Computed values

formula; symmetry; system; functional; result
trigonal CaMgS2O8; P-3m1; -; DFT (r2SCAN); "stiffness coefficient c11 171 GPa; stiffness coefficient c12 77.6 GPa; stiffness coefficient c13 41.6 GPa; stiffness coefficient c33 108 GPa; stiffness coefficient c44 41.7 GPa; stiffness coefficient c14 18.8 GPa"
monoclinic Ni3Pt5Si8; Pm; ruthenium atom occupying a nickel lattice site (RuNi) (site 1 of 3), substitution level 1/6; DFT (PBEsol); substitution energy -0.4 eV
orthorhombic Sr2Ta2O7 (010)/cubic ZnAl2O4 (110) interface; -; -; r2SCAN+rVV10; "work of interfacial separation 1.26 J m⁻²; minimum interfacial distance 1.85 Å; potential step due to the interface dipole -1.98 eV"
tetragonal LaCaSi4; I-4m2; -; DFT (r2SCAN); resistivity × MFP, worst axis 36.8 ×10⁻¹⁶ Ω m²
Ca5Cd4Sn; P4/mmm; -; MACE-MPA-0 (machine-learned potential); "single-crystal elastic constant C44 26.01 GPa; Poisson's ratio (Voigt–Reuss–Hill average) 0.244; polycrystalline longitudinal sound velocity 3.454 km/s; v_t (polycrystal) 2.009 km/s; Debye temperature Θ_D from the average sound velocity 217.2 K"
trigonal GaMgAgF6; P-31c; -; DFT (r2SCAN); "electron effective mass m_n* (density of states) 0.54 m_0; N_c at 300 K 1e+19 per cm³; energy offset of the second conduction band from the first 1.37 eV; m_h* 6.1 m_0; valence-band density-of-states effective mass 20 m_0; effective density of states in the valence band at 300 K 2.3e+21 per cm³"
CuAl2; I41/amd; -; DFT (r2SCAN); "lightness (L*) 89; redness (a*) 0.00; CIELAB yellow-blue coordinate b* 0.00; chroma C* 0.00"
rhombohedral Np3LaK4S8; R-3m; -; r2SCAN+rVV10; "electron effective mass m_n* (density of states) 0.56 m_0; N_c at 300 K 1.1e+19 per cm³; energy offset of the next same-spin conduction band 0.00 eV; absolute energy difference between the majority- and minority-spin conduction band edges 0.41 eV; m_h* 1.6 m_0; valence-band density-of-states effective mass 2.1 m_0"
Mg2GeS4; Pnma; N on S's site, site 4c at 0.41 0.25 0.28, in the growth that favours it most; r2SCAN with HSE06 band edges; "E_form at the VBM (q = +2) 2.76 eV; E_form at the VBM (q = 0) 3.20 eV; E_form at the VBM (q = -1) 4.06 eV"
tetragonal V2PuCaO8; I-4m2; -; hybrid DFT (HSE06); calculated energy band gap 3.3 eV
orthorhombic GaTi4N2; Cmcm; -; DFT (r2SCAN); "elastic shear modulus 121 GPa; modulus of elasticity 300 GPa"
InAlAs (31.25% In)/GaAs interface on GaAs(001); -; -; HSE06 with spin–orbit coupling; "conduction band discontinuity ΔE_c (positive if higher in the second layer) -0.205 eV; valence band discontinuity ΔE_v (positive if higher in the first layer) -0.245 eV; calculated band gap E_g of the first layer 1.754 eV; calculated band gap E_g of the second layer 1.304 eV"